When fluorite-type Sn₂Pt is calculated with DFT (PBE), the volume of the unit cell is 281.4 Å³ and the number of atoms in the cell is 12. We ran MACE-MPA-0+D3(BJ) (machine-learned potential) on As4OSe4Te in Cm and found that its volume of the unit cell (Z = 2) is 467.3 Å³ and its volume per atom is 23.37 Å³. When Zr₂Hf₂CN in C2, #5 is calculated with DFT (r2SCAN), the volume of the unit cell (Z = 2) is 197.2 Å³. When CoTaTi₂ in I4/mmm, #139 is calculated with DFT (PBEsol), the volume of the unit cell is 237.4 Å³ and the number of atoms in the cell is 16. When BiHf₆Mg₂₉N₄ in P2/m, #10 is calculated with DFT (r2SCAN), the volume of the unit cell (80 atoms) is 1647 Å³. When CrNpO4(OH)2 in P-1 is calculated with DFT (r2SCAN), the volume of the unit cell is 104.8 Å³ and the number of atoms in the cell is 10. When NbI₄ in Cmc2₁, #36 is calculated with r²SCAN+rVV10, the volume of the unit cell is 1460 Å³, the number of formula units Z is 8 and the volume per atom is 36.50 Å³. We ran DFT (r2SCAN) on Au3Sb2 in Ibam and found that its volume of the unit cell is 451.0 Å³ and its number of formula units Z is 4. When NbMg₅O₆ in C2/m, #12 is calculated with DFT (PBEsol), the volume of the unit cell (Z = 2) is 234.8 Å³ and the volume per atom is 9.782 Å³. We ran AM05 on BiGaTe₂ in R3̄m, #166 and found that its volume of the unit cell (hexagonal axes, 12 atoms) is 357.1 Å³. We ran DFT-LDA on CuCd₂O₂Cl₂ in I4/mmm, #139 and found that its volume of the unit cell (Z = 2) is 201.5 Å³. We ran DFT-LDA on SnCdS₂ in R3m, #160 and found that its volume of the unit cell (hexagonal axes) is 304.0 Å³, its number of atoms in the cell is 12 and its volume per atom is 25.33 Å³.